With GGA-PBE, we obtain for hexagonal close-packed Re ((0001) in-plane biaxial strain of +1.2%) a density of states within about 0.2 eV of the Fermi level of 0.877 states/eV per atom, a mean Fermi velocity of 4.583 10⁵ m/s, an energy relative to the unstrained cell of 9.578 meV/atom and a mean in-plane stress, positive in tension of 7.971 GPa.
With r2SCAN meta-GGA, we obtain for Li12CaHg in Fm-3c a share of sunlight that a flat surface absorbs of 10 %, a plasmonic quality −ε1/ε2 at 555 nm of 7.32, a reflectance at 555 nm of 92 %, a transmittance of daylight through a film 10 nm thick of 69 %, a contrast of the reflectance between polarisations at 555 nm of 0 points and a ratio of the second-greatest to the greatest of the three principal plasma energies of 1.